DFT results

monoclinic FrTaCl$_{6}$ in C2/c by HSE06 hybrid DFT → calculated band gap 4.04 eV
monoclinic Ca$_{2}$Ag$_{2}$F$_{7}$ in C2/m by HSE06 hybrid DFT → calculated band gap 0.25 eV
ErNi2Si2 in #139 by r2SCAN meta-GGA (remark: 4f levels left out) → calculated band gap 0.00 eV
monoclinic Cu$_{2}$HgGeS$_{4}$ in C2 by DFT (PBEsol) (remark: doubtful: the gap is so narrow that the bands may be crossed or inverted) → calculated band gap 0.07 eV; vs measured: Cu2HgGeS4 (high-temperature orthorhombic, Pmn21): band gap 1.6 eV